Q: What does r2SCAN+rVV10 give for Co$_{5}$Ge [#10]?
A: The volume of the conventional unit cell is 67.10 Å³, the number of atoms in the cell is 6 and the volume per atom is 11.18 Å³.

Task: estimate the r2SCAN+rVV10 result for Sn$_{4}$SiO$_{10}$ [#4].
Answer: volume of the conventional unit cell 708.0 Å³ and number of formula units Z 4